Simulation summary

C3H6BiN9O (space group P21/c) was studied in r²SCAN+rVV10, where its hole density of states mass equals 4.6 m_e, its effective density of valence states at 300 K equals 2.5e+20 per cm³ and its distance to the next valence band equals 0.04 eV. Within r²SCAN+rVV10, CaBrCl (space group P21/m) is found to have a hole density of states mass of 1.9 m_e, an effective density of valence states at 300 K of 6.3e+19 per cm³ and a distance to the next valence band of 0.30 eV. Sb2OS2 (space group Cmc21) was studied in r²SCAN+rVV10, where its hole density of states mass equals 0.60 m_e, its effective density of valence states at 300 K equals 1.2e+19 per cm³ and its distance to the next valence band equals 0.51 eV. Within r²SCAN+rVV10, AlInSeS2 (space group Cmc21) is found to have a hole density of states mass of 2.0 m_e, an effective density of valence states at 300 K of 7e+19 per cm³ and a distance to the next valence band of 0.21 eV.